DFT-r2SCAN gives Ge₂IrTh [Cmcm, no. 63] a total magnetic moment of 0.00 μB per formula unit. r2SCAN+rVV10 gives AlAs₈In₇ [P2₁3, no. 198] a total magnetic moment of 0.00 μB per formula unit. DFT-r2SCAN gives C₃CrNbSc₂ [C2/m, no. 12] a total magnetic moment of 0.00 μB per formula unit. r2SCAN+rVV10 gives PdSiSe3 [C2/m] a total magnetic moment of 0.00 μB per formula unit. r2SCANh predicts that Ca3Al2Ge3O12 [Ia-3d] has a total magnetic moment of 0.00 μB per formula unit. DFT-r2SCAN gives LaNiSn [Pnma, no. 62] a total magnetic moment of 0.00 μB per formula unit. DFT-r2SCAN gives Sr5Ag2O8 [Immm] a total magnetic moment of 0.00 μB per formula unit. DFT-r2SCAN gives PdNi2 [P-3m1] a total magnetic moment of 1.92 μB per formula unit. DFT-r2SCAN predicts that Fe₂Ni₅Si [Pbam, no. 55] has a total magnetic moment of 9.21 μB per formula unit. rVV10 predicts that BiP₃Pu₄ [Pm3̄m, no. 221] (remark: another spin order may be lower) has a total magnetic moment of 19.99 μB per formula unit. DFT-r2SCAN gives EuF₇K₃ [Cm, no. 8] a total magnetic moment of 5.00 μB per formula unit. r2SCAN+U predicts that yttrium orthoborate [Cmcm, no. 63] has a total magnetic moment of 0.00 μB per formula unit. DFT-r2SCAN gives ZnInNS [Pna21] a total magnetic moment of 0.00 μB per formula unit. DFT-r2SCAN gives CCTO (calcium copper titanium oxide) a total magnetic moment of 0.00 μB per formula unit. r2SCANh predicts that barium gadolinium niobate double perovskite [I4/m, no. 87] has a total magnetic moment of 7.0 μB per formula unit. WC gives Au₈NbV [Cmmm, no. 65] (remark: another spin order may be lower) a total magnetic moment of 1.02 μB per formula unit. r2SCAN+U gives breathing pyrochlore Cr₄InLiO₈ (remark: the magnetic order is undecided) a total magnetic moment of 0.00 μB per formula unit. OFR2 predicts that orthorhombic CuO₂Sr (remark: other calculations of this phase find no net moment) has a total magnetic moment of 0.68 μB per formula unit. DFT-PBEsol gives Co₈GeSi₂V [Pm, no. 6] (remark: another spin order may be lower) a total magnetic moment of 2.23 μB per formula unit. r2SCAN+rVV10 gives BaGeMnS₄ [Fdd2, no. 43] a total magnetic moment of 0.00 μB per formula unit. r2SCAN+SOC gives trichromium silicide [Fm3̄m, no. 225] (remark: doubtful; another spin order may be lower) a total magnetic moment of 2.00 μB per formula unit. r2SCAN+rVV10 gives As₃CuK₃Zn₂ [P6̄2m, no. 189] a total magnetic moment of 0.00 μB per formula unit. DFT-r2SCAN predicts that Heusler InMgNi₂ [Fm3̄m, no. 225] has a total magnetic moment of 0.00 μB per formula unit. SCAN gives BiNNd₄OSn [Pmn2₁, no. 31] (remark: 4f moments left out) a total magnetic moment of 0.00 μB per formula unit.